Simulation summary

| Compound | Space group | Theory | Maximum electro-optic figure of merit n³r [pm/V] | Maximum n³r/ε with ε along the applied field [pm/V] |
|---|---|---|---|---|
| Al4CO4 | Cmc21 | r2SCAN | 2.41 | 0.38 |